First-principles data

formula, symmetry, method, result
SiSe2, P-3m1, PBEsol+D3(BJ), cell volume 59.16 Å³; number of atoms in the cell 3
W2CO2, No. 156, r2SCAN, cell volume (Z = 4) 227.2 Å³
FrRbK2Br2Cl2, No. 10, PBEsol, cell volume (Z = 1) 298.9 Å³
Cs2UBr6 (cesium hexabromouranate(IV)), No. 225, PET-OMat-S (machine-learned potential), cell volume 1503 Å³; number of formula units Z 4
full-Heusler Ru2TiGe, -, HSEsol, cell volume (16 atoms) 213.1 Å³
Y4Hf3O12, No. 2, r2SCAN, cell volume 248.4 Å³; number of atoms in the cell 19
Nb2MoRh, No. 225, PBEsol, cell volume (16 atoms) 254.9 Å³; volume per atom 15.93 Å³
LiYFe2Zr2N6, Cm, r2SCAN, cell volume (Z = 2) 303.1 Å³
Zr3Co2Al5, No. 127, r2SCAN, cell volume (20 atoms) 323.0 Å³
In2S (indium(I) sulfide), No. 12, PET-OMat-S (machine-learned potential), cell volume 332.1 Å³; number of formula units Z 4; volume per atom 27.68 Å³
zincite (zinc(II) oxide), -, CHGNet 0.3.0 (machine-learned potential), cell volume (4 atoms) 49.60 Å³; volume per atom 12.40 Å³
RbFe2O6, No. 227, PBEsol, cell volume 886.1 Å³; number of atoms in the cell 72